Calculated properties

compound & symmetry & functional & RPA formation energy per S atom [eV] \\
\hline
rhombohedral Ag$_3$RuS$_8$ & R-3 & derived from the RPA on formation and cohesion (on r2SCAN's orbitals) & -0.21 \\